## monoclinic V2Mg2CuO8 in P21/c, at 600 K
r2SCAN results
frequency ω at which the normalized cumulative κL of 100 nm grains reaches 50%: 82 cm^-1
frequency ω at which the normalized cumulative κL of 100 nm grains reaches 90%: 286 cm^-1

## rhombohedral Hg2NaCsBr6 in R-3
r2SCAN+rVV10 results
n(Cs 5p) per atom summed over filled states: 6.0
occupied Cs 5p band centre relative to the VBM: -6.91 eV
n(Hg 5d) per atom summed over filled states: 10
occupied Hg 5d band centre relative to the VBM: -5.36 eV
n(Br 4p) per atom summed over filled states: 5.6
occupied Br 4p band centre relative to the VBM: -1.29 eV

## orthorhombic SiTe in Cmc21
r2SCAN+rVV10 results
c-axis electron effective mass: 0.16 mₑ
conduction-band effective mass along b: 0.32 mₑ
conduction-band effective mass along a: 0.40 mₑ

## monoclinic InMgAgSe3 in Cm
HSE06 + spin-orbit coupling results
intrinsic S at T = 900 K (DOS scattering model): -652 μV K⁻¹

## a-(Ta2O5)0.6(La2O3)0.24(Al2O3)0.16
r2SCAN+rVV10 results
remark: a learned potential made the glass; this method failed its lab check; its conductivities tend to be low
thermal conductivity (Allen-Feldman, 300 K): 0.700 W/(m·K)
300 K thermal diffusivity: 0.311 mm²/s

## trigonal Bi2CaO6 in P-31m, at 600 K
r2SCAN results
frequency ω at which the normalized cumulative κL of 100 nm grains reaches 50%: 84 cm^-1
frequency ω at which the normalized cumulative κL of 100 nm grains reaches 90%: 220 cm^-1

## triclinic AgCu4Pd4 in P-1
r2SCAN results
n(Pd 4d) per atom summed over filled states: 9.5
centroid of the occupied Pd 4d PDOS (EF = 0): -2.54 eV
n(Cu 3d) per atom summed over filled states: 9.8
centroid of the occupied Cu 3d PDOS (EF = 0): -2.22 eV
n(Ag 4d) per atom summed over filled states: 9.8
centroid of the occupied Ag 4d PDOS (EF = 0): -4.69 eV

## cubic AlCuCoNb in F-43m
r2SCAN results
wavelength of the reflectance dip: 390 nm
R_min at the reflectivity dip: 47 %

## tetragonal In2KI3 in I4/mmm
r2SCAN+rVV10 results
In quadrupolar coupling constant CQ (absolute value): 10.5 MHz
highest-frequency In NQR line: 1.75 MHz

## YRh2Zn10 in Fmmm
r2SCAN results
shortest Rh–Zn distance: 2.55 Å
first-neighbor distance r(Zn–Zn): 2.56 Å
shortest Y–Zn distance: 3.01 Å

## monoclinic PtRh3Mn in P21/m
r2SCAN results
plasma frequency ωp: 2.97 eV
Fermi velocity vF (rms): 2.09 ×10⁵ m/s
ρλ: 12.8 ×10⁻¹⁶ Ω m²
minimum unscreened plasma frequency: 2.53 eV
ħω_p (max): 3.49 eV
figure of merit ρλ along the optimal transport axis: 9.48 ×10⁻¹⁶ Ω m²

## rhombohedral ZrBi3Rb3S8 in R-3m
r2SCAN+rVV10 results
Bader volume averaged over Rb sites: 27.8 Å3
Bader volume averaged over Bi sites: 21.9 Å3
Bader volume averaged over Zr sites: 12.9 Å3
Bader volume averaged over S sites: 31.9 Å3